First-principles data

[r2SCAN + SOC] Sr3Ca2Si2N6 (space group C2/c), holes: Seebeck coefficient at 300 K (doping 1e+18 per cm³) = 562 μV/K, Seebeck coefficient at 300 K (doping 1e+19 per cm³) = 365 μV/K, Seebeck coefficient at 300 K (doping 1e+20 per cm³) = 178 μV/K, Seebeck coefficient at 300 K (doping 1e+21 per cm³) = 62 μV/K